Computed values

crystal & space group & theory & net magnetic moment [μB/formula unit] \\
\hline
2H-molybdenum diselenide & - & r²SCAN+rVV10 & 0.00 \\
rhombohedral LiEu$_3$N$_2$ & R-3m & DFT-r2SCAN & 20.70 \\